Simulation summary

[DFT-r2SCAN] monoclinic Pt7NiSi8 (#6), gold-on-platinum substitution (site 7 of 7), 1 in every 14 substituted: electronic density of states near the Fermi level (within about 0.4 eV) = 0.266 states/eV per atom
[DFT-PBEsol] cubic BaMnIn3 (#221): electronic density of states near the Fermi level (within about 0.4 eV) = 0.547 states/eV per atom, spin polarization around the Fermi energy = 8.71 %, G_VRH = 32.25 GPa, Young's modulus E in the Hill approximation = 80.62 GPa, C11 = 147.5 GPa, C12 = 6.74 GPa
[DFT-HSE06] trigonal Sc3Pd2NiSn3 (#157), indium-on-tin substitution, 1 in every 9 substituted: electronic density of states near the Fermi level (within about 0.4 eV) = 0.254 states/eV per atom
[DFT-PBEsol] ScAg4 (I4/m): electronic density of states near the Fermi level (within about 0.4 eV) = 0.336 states/eV per atom
[MS-PBEl] trigonal HfZr4MoN6 (#156), lead-on-zirconium substitution (site 1 of 4), 1 in every 16 substituted: electronic density of states near the Fermi level (within about 0.4 eV) = 0.358 states/eV per atom
[SG4] Mg8In (I4/mmm), neutral O interstitial, 27-atom cell: electronic density of states near the Fermi level (within about 0.4 eV) = 0.410 states/eV per atom
[DFT-HSE06] Fe6Co3Pt4Ni3 (Cmmm), Ga substituting for Co (next to 8 Fe and 4 Pt), 1 in 6 (remark: doubtful: the cells may be in different spin or electronic states, so their differences needn't come from the stated change): electronic density of states near the Fermi level (within about 0.4 eV) = 0.274 states/eV per atom, spin polarization around the Fermi energy = -36.87 %, total magnetization of the cell = 56.55 μB
[DFT-r2SCAN] monoclinic CaYSc2Se4 (#10), strontium-on-calcium substitution, 1 in every 4 substituted: electronic density of states near the Fermi level (within about 0.4 eV) = 0.507 states/eV per atom
[optB86b-vdW] Ti2NiZn5 (I4/mmm), neutral Ti-on-Zn antisite (next to 4 Ni and 8 Zn), 32-atom cell: electronic density of states near the Fermi level (within about 0.4 eV) = 0.673 states/eV per atom
[DFT-HSE06] monoclinic ZrTi2PdNi3P4 (#6): electronic density of states near the Fermi level (within about 0.4 eV) = 0.223 states/eV per atom
[HISS] monoclinic Pd2PtCu2 (#6) (remark: doubtful: the k-mesh, or the interpolation on it, may be too coarse): electronic density of states near the Fermi level (within about 0.4 eV) = 0.526 states/eV per atom
[DFT-r2SCAN] rhombohedral Mo4C3 (#166): electronic density of states near the Fermi level (within about 0.4 eV) = 0.539 states/eV per atom
[DFT (LDA)] Al4Zr2C5 (R-3m): electronic density of states near the Fermi level (within about 0.4 eV) = 0.170 states/eV per atom
[OFR2] tetragonal Sc2Pt8Bi (#123): electronic density of states near the Fermi level (within about 0.4 eV) = 0.442 states/eV per atom
[DFT (LDA)] tetragonal Sc5In2Al (#139), neutral scandium vacancy (next to 2 Al, 4 In and 6 Sc), calculated in a cell of 32 atoms: electronic density of states near the Fermi level (within about 0.4 eV) = 1.191 states/eV per atom
[OFR2] cubic NbRh3 (#221): electronic density of states near the Fermi level (within about 0.4 eV) = 0.616 states/eV per atom
[DFT-HSE06] monoclinic Zn2GaAl (#12): electronic density of states near the Fermi level (within about 0.4 eV) = 0.279 states/eV per atom
[DFT-PBEsol] triclinic CoRh3Bi4P4 (#1), (100) biaxial strain, ε = -1% (remark: doubtful: the average over energy may be far from the value at the Fermi level itself, and can even change the other way): electronic density of states near the Fermi level (within about 0.4 eV) = 0.241 states/eV per atom
[vdW-DF3-opt2] tetragonal Zr2P (#129): electronic density of states near the Fermi level (within about 0.4 eV) = 0.599 states/eV per atom
[DFT-r2SCAN] hexagonal SrPt6Ga4 (#187), neutral gallium vacancy (9-fold site), calculated in a cell of 33 atoms: electronic density of states near the Fermi level (within about 0.4 eV) = 0.281 states/eV per atom
[M06-SX] La3Ag5Zn6 (C2/m): electronic density of states near the Fermi level (within about 0.4 eV) = 0.409 states/eV per atom
[DFT-r2SCAN] β-Ti3Au: electronic density of states near the Fermi level (within about 0.4 eV) = 0.994 states/eV per atom
[DFT-PBEsol] MgTaPtAu (I-4m2): electronic density of states near the Fermi level (within about 0.4 eV) = 0.575 states/eV per atom
[DFT-PBEsol] orthorhombic LaPtPdGa2 (#67), silver-on-platinum substitution, 1 in every 6 substituted: electronic density of states near the Fermi level (within about 0.4 eV) = 0.624 states/eV per atom
[vdW-DF2] Y5Zr3N8 (R-3m), neutral Y vacancy (site 2 of 3), 32-atom cell: electronic density of states near the Fermi level (within about 0.4 eV) = 0.138 states/eV per atom
[optB88-vdW] Mo3Cu4Al4 (Cm): electronic density of states near the Fermi level (within about 0.4 eV) = 0.527 states/eV per atom
[HISS] cubic TiMo3 (#225), tantalum-on-titanium substitution, 1 in every 8 substituted: electronic density of states near the Fermi level (within about 0.4 eV) = 0.657 states/eV per atom
[DFT-r2SCAN] hexagonal Y5Si3 (#193), tantalum-on-yttrium substitution (15-fold site), 1 in every 20 substituted: electronic density of states near the Fermi level (within about 0.4 eV) = 0.579 states/eV per atom
[DFT-r2SCAN] orthorhombic Tl2Fe3S4 (#72), zinc-on-thallium substitution, 12.5% Zn doping: electronic density of states near the Fermi level (within about 0.4 eV) = 0.705 states/eV per atom
[r²SCAN+rVV10] monoclinic Pd3Fe7 (#12), ferromagnetically ordered: electronic density of states near the Fermi level (within about 0.4 eV) = 0.698 states/eV per atom, spin polarization around the Fermi energy = -64.87 %, maximum site-projected spin moment = 3.175 μB
[DFT-HSE06] hexagonal Zr5Ga4 (#193), sodium-on-zirconium substitution (14-fold site), 1 in every 20 substituted: electronic density of states near the Fermi level (within about 0.4 eV) = 0.669 states/eV per atom
[DFT-r2SCAN] tetragonal ZrVNi4Ga2 (#123): electronic density of states near the Fermi level (within about 0.4 eV) = 0.687 states/eV per atom, alloy formation enthalpy from the Fm-3m parent compounds VNi2Ga and ZrNi2Ga = -0.546 meV per atom